Computed values

[MACE-MPA-0 (machine-learned potential)] Na2CuNbO4 (space group P-6m2): volume of the conventional unit cell = 110.1 Å³, number of atoms in the cell = 8, volume per atom = 13.77 Å³
[r2SCAN+rVV10] monoclinic VIn2AsSe6 (space group P2/c): unit cell volume (20 atoms) = 509.8 Å³
[r2SCAN+rVV10] trigonal magnesium zinc beryllium telluride MgZn2Be2Te5 (space group P-3m1): cell volume (Z = 1) = 256.9 Å³, volume per atom = 25.69 Å³
[r2SCAN+U+rVV10] cubic thallium vanadium chloride Tl4VCl6 (space group Im-3m): volume of the conventional unit cell (Z = 2) = 709.7 Å³
[DFT (PBEsol)] rhombohedral ordered Cd0.25Hg0.75S0.75Te0.25 (space group R3m): cell volume (hexagonal axes) = 656.0 Å³, number of atoms in the cell = 24
[r2SCAN+rVV10] hexagonal strontium indium phosphide SrIn2P2 (space group P6_3/mmc): volume of the unit cell = 260.6 Å³, number of formula units Z = 2
[DFT (PBEsol)] tetragonal magnesium cadmium sulfide MgCdS2 (space group P-4m2): unit cell volume = 94.12 Å³, number of formula units Z = 1
[r2SCAN+U] Fe9O10 (space group P-1): unit cell volume = 201.0 Å³, number of formula units Z = 1